Computed values

Compound, Space group, Functional, Formation energy relative to the convex hull [meV/atom], Cohesive energy E_c [eV/atom], D(E_F) [per eV per atom], Unrenormalized Sommerfeld coefficient γ_0 [mJ/(mol K²)], D_calc [g/cc], Energy of formation including the spin-orbit interaction [eV/atom]
BiY6Sb2Se3, C2/m, r²SCAN+rVV10, 13, 5.20, 0.39, 10.9, 6.32, -1.670
Ga3Pt4ScLa2, P-4m2, DFT (r2SCAN), 40, 5.42, 0.61, 14.4, 10.86, -1.095